Simulation summary

Compound; Symmetry; Method; Largest component of the Pockels tensor [pm/V]; (n³r)_max [pm/V]; Largest electro-optic n³r normalised to the permittivity along the field [pm/V]
CdMgTe2; Cm; r2SCAN and r2SCAN+rVV10; 4.34; 64.6; 7.45
Ta3SBr7; Cm; r2SCAN and r2SCAN+rVV10; 13.5; 128; 27.0